Calculated properties

Compound	Space group	System	Method	Remark	Result	expt.
Fe-B-Si glass (22 at.% B and 14 at.% Si, balance Fe)	-	-	r²SCAN	a learned potential made the glass	vibrational entropy at 300 K 2.80 k_B per atom; zero-point energy 53.6 meV/atom	-
orthorhombic FePt5	Amm2	-	r²SCAN	-	energy above hull 91 meV/atom; cohesive energy 5.65 eV/atom; states at Fermi level 0.84 per eV per atom; unenhanced Sommerfeld coefficient 11.82 mJ/(mol K²); density 19.05 g/cm³; formation energy with spin-orbit coupling -0.122 eV/atom	-
tetragonal CuGaRhO4	P4122	-	r²SCAN	-	isochoric heat capacity (50 K) 18.9 J/(mol K); isochoric heat capacity (100 K) 50.4 J/(mol K); isochoric heat capacity (200 K) 102.9 J/(mol K); isochoric heat capacity (298 K) 133.0 J/(mol K); isochoric heat capacity (600 K) 162.4 J/(mol K); isochoric heat capacity (1000 K) 170.1 J/(mol K)	-
orthorhombic Co2Ni3Al3	Amm2	under 7.5 GPa	PBEsol+DMFT	-	electronic heat capacity coefficient γ 39.368 mJ/(mol K²)	-
PtPdSb4	Imma	-	PBEsol+DMFT	-	electronic heat capacity coefficient γ 4.740 mJ/(mol K²)	-
tetragonal HfCrIr2	P4/mmm	-	r²SCAN	-	energy above hull 3 meV/atom; cohesive energy 6.71 eV/atom; states at Fermi level 0.44 per eV per atom; unenhanced Sommerfeld coefficient 4.16 mJ/(mol K²); density 16.37 g/cm³; formation energy with spin-orbit coupling -0.686 eV/atom	-
triclinic Ba2P2TeO9	P-1	-	r²SCAN	-	vibrational entropy (50 K) 32 J/(mol K); vibrational entropy (100 K) 97 J/(mol K); vibrational entropy (200 K) 210 J/(mol K); vibrational entropy (298 K) 300 J/(mol K); vibrational entropy (600 K) 496 J/(mol K); vibrational entropy (1000 K) 661 J/(mol K)	-
TaMnFeSn	F-43m	-	r²SCAN	-	energy above hull 111 meV/atom; cohesive energy 4.75 eV/atom; states at Fermi level 0.37 per eV per atom; unenhanced Sommerfeld coefficient 3.52 mJ/(mol K²); density 11.19 g/cm³; formation energy with spin-orbit coupling 0.027 eV/atom	-
V2Fe3Al	-	(101) film, about 11 Å thick ({310} on the underlying cubic axes)	PBEsol+DMFT	-	electronic heat capacity coefficient γ 31.884 mJ/(mol K²)	-
tantalum scandium titanium lanthanum oxide glass (Sc/(Ta+Sc+Ti+La) = 0.23, Ti/(Ta+Sc+Ti+La) = 0.13, La/(Ta+Sc+Ti+La) = 0.05)	-	-	r2SCAN+rVV10	a learned potential made the glass	vibrational entropy at 300 K 2.36 k_B per atom; zero-point energy 71.0 meV/atom	-
tetragonal W2CoNi4Cu	P4/mmm	-	PBEsol+DMFT	-	electronic heat capacity coefficient γ 48.120 mJ/(mol K²)	-
monoclinic Zr4Ta2Ge3C3	C2/c	-	r²SCAN	-	energy above hull 45 meV/atom; cohesive energy 6.90 eV/atom; states at Fermi level 0.39 per eV per atom; unenhanced Sommerfeld coefficient 11.0 mJ/(mol K²); density 8.69 g/cm³; formation energy with spin-orbit coupling -0.809 eV/atom	-
hexagonal TlScS2	P63/mmc	-	PBEsol, harmonic, at constant volume	-	harmonic heat capacity at 298 K by PBEsol 93.2 J/(mol K)	-
TbPtSi	Pnma	-	r²SCAN	4f levels left out	energy above hull 11 meV/atom; states at Fermi level 0.42 per eV per atom; unenhanced Sommerfeld coefficient 2.97 mJ/(mol K²); density 11.31 g/cm³; formation energy with spin-orbit coupling -1.268 eV/atom	-
orthorhombic ordered Ba0.5Sr0.5NbO3	Imm2	fixed BaSrTi2O6 cell	PBEsol+DMFT	-	electronic heat capacity coefficient γ 3.585 mJ/(mol K²)	-
orthorhombic Y6Co2Sn	Immm	-	r²SCAN	-	energy above hull 33 meV/atom; cohesive energy 4.44 eV/atom; states at Fermi level 0.54 per eV per atom; unenhanced Sommerfeld coefficient 11.52 mJ/(mol K²); density 5.51 g/cm³; formation energy with spin-orbit coupling -0.286 eV/atom	-
monoclinic NbWGe2Si2	C2/m	under 2.5 GPa	PBEsol+DMFT	-	electronic heat capacity coefficient γ 3.858 mJ/(mol K²)	-
orthorhombic AuAlSe2	Ibam	-	r2SCAN+rVV10	-	isochoric heat capacity (50 K) 38.4 J/(mol K); isochoric heat capacity (100 K) 62.4 J/(mol K); isochoric heat capacity (200 K) 84.8 J/(mol K); isochoric heat capacity (298 K) 92.0 J/(mol K); isochoric heat capacity (600 K) 97.6 J/(mol K); isochoric heat capacity (1000 K) 99.2 J/(mol K)	-
tetragonal NdRh2B2C	I4/mmm	-	r²SCAN	-	energy above hull 0.0 meV/atom; states at Fermi level 0.32 per eV per atom; unenhanced Sommerfeld coefficient 4.50 mJ/(mol K²); density 8.39 g/cm³	-
cubic YZrFe4	F-43m	-	r2SCAN, quasi-harmonic to first order, at constant pressure, with the electrons' part, if any	-	heat capacity at constant pressure at 300 K by r2SCAN 142.8 J/(mol K)	-
CaMgPt	Pnma	-	r2SCAN, harmonic, at constant volume	-	harmonic heat capacity at 298 K by r2SCAN 70.8 J/(mol K)	-
tetragonal SrFeAuP	P4/nmm	-	r²SCAN	-	energy above hull 57 meV/atom; cohesive energy 4.05 eV/atom; states at Fermi level 0.33 per eV per atom; unenhanced Sommerfeld coefficient 3.08 mJ/(mol K²); density 7.52 g/cm³; formation energy with spin-orbit coupling -0.735 eV/atom	-
trigonal Fe2Co	P-3m1	-	r²SCAN	-	energy above hull 49 meV/atom; cohesive energy 4.80 eV/atom; states at Fermi level 0.35 per eV per atom; unenhanced Sommerfeld coefficient 2.49 mJ/(mol K²); density 8.24 g/cm³	-
monoclinic Mg2Ag2Au	C2/m	-	r²SCAN	-	energy above hull 49 meV/atom; cohesive energy 2.82 eV/atom; states at Fermi level 0.27 per eV per atom; unenhanced Sommerfeld coefficient 3.15 mJ/(mol K²); density 8.69 g/cm³; formation energy with spin-orbit coupling -0.304 eV/atom	-
PtAg5	Cm	-	r²SCAN	-	energy above hull 18 meV/atom; cohesive energy 3.35 eV/atom; states at Fermi level 0.31 per eV per atom; unenhanced Sommerfeld coefficient 4.32 mJ/(mol K²); density 12.06 g/cm³; formation energy with spin-orbit coupling -0.005 eV/atom	-
orthorhombic SrCu4Si	Cmmm	-	r²SCAN	-	energy above hull 47 meV/atom; cohesive energy 3.84 eV/atom; states at Fermi level 0.42 per eV per atom; unenhanced Sommerfeld coefficient 5.88 mJ/(mol K²); density 6.52 g/cm³	-
hexagonal NiSn3	P63/m	-	PBEsol+DMFT	-	electronic heat capacity coefficient γ 3.820 mJ/(mol K²)	-
δ-TiH2	Fm-3m	-	r²SCAN	-	energy above hull 0.0 meV/atom; cohesive energy 3.66 eV/atom; states at Fermi level 0.50 per eV per atom; unenhanced Sommerfeld coefficient 3.54 mJ/(mol K²); density 3.88 g/cm³	density = 3.752 g/cm³ (fcc); TiH2 (phase not stated): cohesive energy = 3.59 eV per atom, Sommerfeld coefficient = 4.5 mJ/(mol K²)
monoclinic Ca2MnIr2	C2/c	-	r²SCAN	-	energy above hull 0.0 meV/atom; cohesive energy 4.77 eV/atom; states at Fermi level 0.70 per eV per atom; unenhanced Sommerfeld coefficient 8.20 mJ/(mol K²); density 8.26 g/cm³; formation energy with spin-orbit coupling -0.428 eV/atom	-
LaPdPb	P-62m	-	r²SCAN	-	energy above hull 0.0 meV/atom; cohesive energy 4.48 eV/atom; states at Fermi level 0.31 per eV per atom; unenhanced Sommerfeld coefficient 2.19 mJ/(mol K²); density 10.01 g/cm³; formation energy with spin-orbit coupling -0.864 eV/atom	-
monoclinic Sc6SbAs2Te3	C2/m	-	r²SCAN	-	energy above hull 41 meV/atom; cohesive energy 4.69 eV/atom; states at Fermi level 0.41 per eV per atom; unenhanced Sommerfeld coefficient 11.5 mJ/(mol K²); density 5.36 g/cm³; formation energy with spin-orbit coupling -1.409 eV/atom	-
Ba3SeO6	R-3	-	r²SCAN	-	isochoric heat capacity (50 K) 62 J/(mol K); isochoric heat capacity (100 K) 110 J/(mol K); isochoric heat capacity (200 K) 169 J/(mol K); isochoric heat capacity (298 K) 202 J/(mol K); isochoric heat capacity (600 K) 235 J/(mol K); isochoric heat capacity (1000 K) 244 J/(mol K)	-